According to PET-OMat-S (machine-learned potential), Nb2ZrCN2 (P3m1, no. 156) has a conventional cell volume (6 atoms) of 69.54 Å³. At the HISS level, cubic CaSiO3 perovskite shows a conventional cell volume (5 atoms) of 44.83 Å³. At the r2SCAN+rVV10 level, LiCa2CuBi4 (P-4m2, no. 115) shows a conventional cell volume of 207.4 Å³ and a number of formula units Z of 1. According to PET-MAD-S 1.6 (machine-learned potential), HgSiCl6 (R-3, no. 148) has a conventional cell volume (hexagonal axes, Z = 3) of 542.5 Å³. According to HSE06, InAl4N2P3 (R3m) has a conventional cell volume (hexagonal axes) of 515.4 Å³, a number of formula units Z of 3 and a volume per atom of 17.18 Å³. According to PET-OMat-S (machine-learned potential), Cu6MgGe (Amm2) has a conventional cell volume of 623.0 Å³ and a number of atoms in the cell of 48. At the r2SCAN level, NbMo3N4 (P-6m2, no. 187) shows a conventional cell volume of 81.60 Å³, a number of atoms in the cell of 8 and a volume per atom of 10.20 Å³. At the r2SCAN+rVV10 level, GeP4S7 (P-3m1, no. 164) shows a conventional cell volume (Z = 1) of 218.3 Å³ and a volume per atom of 18.19 Å³.